DFT results

formula  space group  functional  result
CsAg3Se2  C2/m  an optimally tuned hybrid (PBE-based, with a spin-orbit correction)  excess of the minimum direct energy gap over Eg as predicted by the optimally tuned hybrid 0.00 eV
ZnCs4Sb2  No. 166  an optimally tuned hybrid (PBE-based, with a spin-orbit correction)  excess of the minimum direct energy gap over Eg as predicted by the optimally tuned hybrid 0.08 eV
chalcopyrite silver aluminium diselenide  -  an optimally tuned hybrid (PBE-based, with a spin-orbit correction)  excess of the minimum direct energy gap over Eg as predicted by the optimally tuned hybrid 0.00 eV
Al6Ba4O13  No. 217  an optimally tuned hybrid (PBE-based, with a spin-orbit correction)  excess of the minimum direct energy gap over Eg as predicted by the optimally tuned hybrid 0.02 eV
Si3B3O9N  No. 155  an optimally tuned hybrid (PBE-based)  excess of the minimum direct energy gap over Eg as predicted by the optimally tuned hybrid 0.00 eV; tuned short-range exact-exchange admixture 34.8 %; spatial spread of the Wannier orbital on which the hybrid functional is tuned 1.38 Å²
RbAlO2 (rubidium aluminate)  No. 227  an optimally tuned hybrid (PBE-based, with a spin-orbit correction)  excess of the minimum direct energy gap over Eg as predicted by the optimally tuned hybrid 0.00 eV
Mg2BaF6  No. 123  an optimally tuned hybrid (PBE-based, with a spin-orbit correction)  excess of the minimum direct energy gap over Eg as predicted by the optimally tuned hybrid 0.12 eV